{"compound": "Zn2ScGe2", "space_group": "I4/mmm, #139", "method": "SevenNet-0 (machine-learned potential)", "cell volume (Z = 2) [Å³]": 175.7}
{"compound": "Nb2TaN3", "space_group": "R32, #155", "method": "r²SCAN", "unit cell volume (hexagonal axes, 18 atoms) [Å³]": 195.2}
{"compound": "GaHg3La2", "space_group": "P6/mmm, #191", "method": "r²SCAN", "unit cell volume (12 atoms) [Å³]": 312.5}
{"compound": "MnSrN", "space_group": "P4/nmm, #129", "method": "r²SCAN", "unit-cell volume [Å³]": 111.3, "number of formula units Z": 2}
{"compound": "Ho5Si3C", "space_group": "P63/mcm, #193", "method": "r²SCAN", "volume of the unit cell (Z = 2) [Å³]": 388.3}
{"compound": "Ni2PdFeN", "space_group": "P4/mmm, #123", "method": "GGA-PBEsol", "volume of the unit cell [Å³]": 53.49, "number of formula units Z": 1}
{"compound": "MnSrSi2", "space_group": "Cmcm, #63", "method": "r²SCAN", "conventional cell volume (16 atoms) [Å³]": 326.2, "volume per atom [Å³]": 20.39}
{"compound": "InAgCa2", "space_group": "Fm-3m, #225", "method": "rev-vdW-DF2", "unit cell volume [Å³]": 421.5, "number of formula units Z": 4}
{"compound": "CdAg2GeS4", "space_group": "I-4, #82", "method": "PBEsol+D3(BJ)", "unit cell volume (Z = 2) [Å³]": 347.7, "volume per atom [Å³]": 21.73}
{"compound": "Pb10TeSSe8", "space_group": "P-1, #2", "method": "HSE", "unit cell volume [Å³]": 591.6, "number of atoms in the cell": 20}
{"compound": "V2CAs", "space_group": "P63/mmc", "method": "GGA-PBEsol", "volume of the unit cell (Z = 2) [Å³]": 92.35}
{"compound": "platinum dibismuthide (PtBi2)", "space_group": "I4/mmm, #139", "method": "GGA-PBE", "cell volume V [Å³]": 156.8, "number of atoms in the cell": 6, "volume per atom [Å³]": 26.13}